KCoGaF6 (space group Imma); PBE+U; conventional cell volume (36 atoms) 560.9 Å³; volume per atom 15.58 Å³
ilmenite-type MgSnO3 (space group R-3); rigid-ion Morse (force field); cell volume (hexagonal axes) 343.6 Å³; number of formula units Z 6
LaGa2 (space group P6/mmm); GGA-PBEsol; volume of the conventional unit cell (3 atoms) 69.24 Å³
Na4Ag2PbBr4Cl4 (space group I4/mmm); r²SCAN+rVV10; conventional cell volume 755.4 Å³; number of formula units Z 2